Crystal, Space group, System, Method, Remark, Result
orthorhombic AgAu4SbSn2, Pmm2, -, PET-MAD-S 1.6 (machine-learned potential), doubtful: it relaxed to a cell whose proportions differ from the given one's by over 8%, cell volume per atom 22 A^3/atom
trigonal CrCdAlF6, P312, using the CrCdInF6 cell parameters, r²SCAN, -, maximum site-projected spin moment 2.568 Bohr magnetons
Au3Zn2In2, C2/m, -, r²SCAN, elastically unstable, elastic stiffness C11 92.6 GPa; elastic stiffness C12 74.5 GPa; elastic stiffness C13 59.0 GPa; elastic stiffness C22 136 GPa; elastic stiffness C23 69.9 GPa; elastic stiffness C33 110 GPa
orthorhombic UPt2, Cmcm, -, r²SCAN, -, magnitude of the U spin magnetic moment with spin-orbit coupling 1.66 Bohr magnetons